Computed values

RhYGe2(100) [No. 71], top layer RhYGe2, then RhYGe2; DFT-r2SCAN; surface energy: 1.50 J/m2
AlAu2Sr2(100) [No. 43], 5.4 Å thin film; SevenNet-0 (machine-learned potential); surface energy: 0.47 J/m2
RuRb2Cl4Br2(100) [No. 139], 14.2 Å thin film; DFT-r2SCAN (remark: doubtful: the reference from which the result counts may be unsound); surface energy: 0.09 J/m2
ZnYAsO(11-20) [No. 166], 7.8 Å thin film; DFT-PBEsol; surface energy: 0.86 J/m2
GaInAu2O4(10-10) [No. 164]; DFT-r2SCAN; surface energy: 0.67 J/m2
TiU(201) [No. 51]; DFT-PBEsol; surface energy: 2.41 J/m2
Rb2CrO4 [Pnma], (010) surface, ending in O over Rb2CrO2; DFT-r2SCAN; surface energy: 0.30 J/m2
BiLa3O7(001) [No. 63], top layer half a plane of LaBi, then 2 O; DFT-r2SCAN; surface energy: 1.04 J/m2
Nb3MoB8 [P6/mmm], (20-21) surface; DFT-r2SCAN; surface energy: 1.72 J/m2
PbSe2 [Pa-3], (111) surface; r2SCAN+rVV10 (remark: may be polar); surface energy: 0.37 J/m2
dicopper tin trisulfide (Cu2SnS3) [No. 36], (100) face, 11.4 Å thin film; DFT-r2SCAN; surface energy: 0.28 J/m2
Mn2BaSbP(103) [No. 107]; DFT-r2SCAN; surface energy: 0.59 J/m2